First-principles data

- Cd3Hg2Se4Te (space group Imm2): TM conventional cell volume 595.5 Å³, number of formula units Z 2
- calcium zirconate (CaZrO3) (space group R3c): r²SCAN0 unit cell volume (hexagonal axes, 30 atoms) 392.1 Å³, volume per atom 13.07 Å³
- HfInSc2 (space group P4/mmm): MS1 unit-cell volume (Z = 1) 91.12 Å³, volume per atom 22.78 Å³
- Mn8ScTi3 (space group R3m): r2SCAN volume of the conventional unit cell (hexagonal axes) 530.6 Å³, number of formula units Z 3, volume per atom 14.74 Å³